Computed values

PBEsol predicts that Sr3MoO6 (R-3) has a total spin moment per formula unit of 0.00 μB.
r2SCAN+U predicts that In$_{3}$Cr$_{5}$O$_{12}$ (indium chromium oxide) (R3) has a total spin moment per formula unit of 15.0 μB.